Crystal & Symmetry & measured & Functional & Result \\
\hline
Ni7TiSb2As2 & I4/mmm & - & r2SCAN meta-GGA & energy above hull (E_hull) 78 meV/atom; cohesive energy (E_coh) 4.29 eV/atom; density of states at the Fermi level 0.39 per eV per atom; Sommerfeld constant without mass enhancement 11.0 mJ/(mol K²); mass per unit volume 7.72 g/cm³; energy of formation including the spin-orbit interaction -0.283 eV/atom \\
Y2TiPd3Ga4 & P-4m2 & - & r2SCAN meta-GGA & energy above hull (E_hull) 87 meV/atom; cohesive energy (E_coh) 4.40 eV/atom; density of states at the Fermi level 0.62 per eV per atom; Sommerfeld constant without mass enhancement 14.6 mJ/(mol K²); mass per unit volume 7.36 g/cm³ \\
Ba4SbS2 & Cmcm & - & r2SCAN+rVV10 & energy above hull (E_hull) 53 meV/atom; cohesive energy (E_coh) 4.38 eV/atom; density of states at the Fermi level 0.09 per eV per atom; Sommerfeld constant without mass enhancement 1.54 mJ/(mol K²); mass per unit volume 4.55 g/cm³; energy of formation including the spin-orbit interaction -1.828 eV/atom \\
Rb3KHg2F9 & P-3m1 & - & r2SCAN meta-GGA & energy above hull (E_hull) 14 meV/atom; cohesive energy (E_coh) 3.06 eV/atom; density of states at the Fermi level 0.19 per eV per atom; Sommerfeld constant without mass enhancement 6.8 mJ/(mol K²); mass per unit volume 4.99 g/cm³; energy of formation including the spin-orbit interaction -2.266 eV/atom \\
V2BaO2F8 & P-1 & - & r2SCAN+rVV10 & heat capacity at constant volume (50 K) 57 J/(mol K); heat capacity at constant volume (100 K) 130 J/(mol K); heat capacity at constant volume (200 K) 214 J/(mol K); heat capacity at constant volume (298 K) 256 J/(mol K); heat capacity at constant volume (600 K) 302 J/(mol K); heat capacity at constant volume (1000 K) 315 J/(mol K) \\
Sr-Ag-Ga compound Sr2Ag3Ga & Fmmm & - & r2SCAN meta-GGA & energy above hull (E_hull) 60 meV/atom; cohesive energy (E_coh) 2.81 eV/atom; density of states at the Fermi level 0.73 per eV per atom; Sommerfeld constant without mass enhancement 10.26 mJ/(mol K²); mass per unit volume 5.94 g/cm³ \\
chromium silver selenide CrAg3Se4 & P-43m & - & PBEsol+DMFT & γ 56.352 mJ/(mol K²) \\
La3AsTe2 & C2/m & - & r2SCAN+rVV10 & energy above hull (E_hull) 0.0 meV/atom; cohesive energy (E_coh) 5.35 eV/atom; density of states at the Fermi level 0.48 per eV per atom; Sommerfeld constant without mass enhancement 6.78 mJ/(mol K²); mass per unit volume 6.40 g/cm³; energy of formation including the spin-orbit interaction -1.884 eV/atom \\
Mn-Al-Ga compound Mn6AlGa & P4/mmm & - & PBEsol+DMFT & γ 144.64 mJ/(mol K²) \\
V2SiO4 & Pnma & - & r2SCAN+U & heat capacity at constant volume (50 K) 9.1 J/(mol K); heat capacity at constant volume (100 K) 38.5 J/(mol K); heat capacity at constant volume (200 K) 90.3 J/(mol K); heat capacity at constant volume (298 K) 120.4 J/(mol K); heat capacity at constant volume (600 K) 156.1 J/(mol K); heat capacity at constant volume (1000 K) 167.3 J/(mol K) \\
Fe-Pd-Pt compound FePd4Pt4 & I4/mmm & - & r2SCAN meta-GGA & energy above hull (E_hull) 9 meV/atom; cohesive energy (E_coh) 5.01 eV/atom; density of states at the Fermi level 0.68 per eV per atom; Sommerfeld constant without mass enhancement 14.49 mJ/(mol K²); mass per unit volume 15.66 g/cm³; energy of formation including the spin-orbit interaction -0.142 eV/atom \\
triclinic TiNaSi2O6 & - & - & r2SCAN+U & phonon contribution to the entropy (T = 50 K) 6 J/(mol K); phonon contribution to the entropy (T = 100 K) 30 J/(mol K); phonon contribution to the entropy (T = 200 K) 94 J/(mol K); phonon contribution to the entropy (T = 298 K) 152 J/(mol K); phonon contribution to the entropy (T = 600 K) 289 J/(mol K); phonon contribution to the entropy (T = 1000 K) 406 J/(mol K) \\
Nb-V-Pt compound NbVPt4 & Pmmm & - & r2SCAN meta-GGA & energy above hull (E_hull) 27 meV/atom; cohesive energy (E_coh) 6.32 eV/atom; density of states at the Fermi level 0.49 per eV per atom; Sommerfeld constant without mass enhancement 6.90 mJ/(mol K²); mass per unit volume 16.8 g/cm³; energy of formation including the spin-orbit interaction -0.663 eV/atom \\
NaCl-type neodymium monosulfide (NdS) & - & Sommerfeld coefficient 3.56 mJ/(mol K²) (NaCl type, separated from specific heat at medium temperatures), density 6.36 g/cm³ (cubic, theoretical density) & r2SCAN meta-GGA & energy above hull (E_hull) 0.0 meV/atom; density of states at the Fermi level 0.45 per eV per atom; Sommerfeld constant without mass enhancement 2.12 mJ/(mol K²); mass per unit volume 6.15 g/cm³ \\
Cu-Ag compound Cu3Ag & Pmmn & - & r2SCAN meta-GGA & energy above hull (E_hull) 88 meV/atom; cohesive energy (E_coh) 3.55 eV/atom; density of states at the Fermi level 0.28 per eV per atom; Sommerfeld constant without mass enhancement 2.60 mJ/(mol K²); mass per unit volume 9.56 g/cm³ \\
NbV4Ru5 & P4/mmm & - & r2SCAN meta-GGA & cohesive energy (E_coh) 5.97 eV/atom; density of states at the Fermi level 0.85 per eV per atom; Sommerfeld constant without mass enhancement 20.1 mJ/(mol K²); mass per unit volume 9.58 g/cm³ \\
La4Sb3Te & P2/c & - & r2SCAN+rVV10 & energy above hull (E_hull) 0.0 meV/atom; cohesive energy (E_coh) 5.12 eV/atom; density of states at the Fermi level 0.30 per eV per atom; Sommerfeld constant without mass enhancement 5.68 mJ/(mol K²); mass per unit volume 6.30 g/cm³; energy of formation including the spin-orbit interaction -1.643 eV/atom \\
zirconium titanium niobium nitride Zr2TiNbN & P4/mmm & - & r2SCAN meta-GGA & energy above hull (E_hull) 77 meV/atom; cohesive energy (E_coh) 6.24 eV/atom; density of states at the Fermi level 0.61 per eV per atom; Sommerfeld constant without mass enhancement 7.15 mJ/(mol K²); mass per unit volume 6.63 g/cm³ \\
Y-Co-Cu-Ga compound Y2CoCu3Ga4 & P-4m2 & - & r2SCAN meta-GGA & energy above hull (E_hull) 19 meV/atom; cohesive energy (E_coh) 4.06 eV/atom; density of states at the Fermi level 0.40 per eV per atom; Sommerfeld constant without mass enhancement 9.3 mJ/(mol K²); mass per unit volume 7.03 g/cm³ \\
VCrLaCaO6 & Pc & - & harmonic phonons (r2SCAN, with PBEsol+U's Born charges) & vibrational contribution to the entropy at 298 K using the r²SCAN functional 192 J/(mol K); r2SCAN harmonic phonon heat capacity at 298 K 195 J/(mol K); r2SCAN maximum zone-center phonon frequency without the nonanalytic correction 746 cm-1; largest imaginary phonon frequency (r2SCAN, given as negative, 0 if none) 0 cm-1; lowest zone-centre optical mode frequency calculated with r2SCAN (negative if imaginary) 91 cm-1; mean phonon wavenumber at the r²SCAN level 345 cm-1 \\
Zn5Te4Se & P3m1 & - & r2SCAN+rVV10 & heat capacity at constant volume (50 K) 100 J/(mol K); heat capacity at constant volume (100 K) 181 J/(mol K); heat capacity at constant volume (200 K) 228 J/(mol K); heat capacity at constant volume (298 K) 240 J/(mol K); heat capacity at constant volume (600 K) 247 J/(mol K); heat capacity at constant volume (1000 K) 249 J/(mol K) \\
Ba2GdC2O6F3 & Pbcn & - & r2SCAN meta-GGA & phonon contribution to the entropy (T = 50 K) 29 J/(mol K); phonon contribution to the entropy (T = 100 K) 97 J/(mol K); phonon contribution to the entropy (T = 200 K) 223 J/(mol K); phonon contribution to the entropy (T = 298 K) 316 J/(mol K); phonon contribution to the entropy (T = 600 K) 512 J/(mol K); phonon contribution to the entropy (T = 1000 K) 675 J/(mol K) \\
strontium nickel tin nitride Sr2Ni2Sn2N & C2/m & - & PBEsol+DMFT & γ 11.053 mJ/(mol K²) \\
Zr7Hf6AsN12 & P-6m2 & - & r2SCAN, harmonic, at constant volume & r2SCAN harmonic phonon heat capacity at 298 K 512 J/(mol K) \\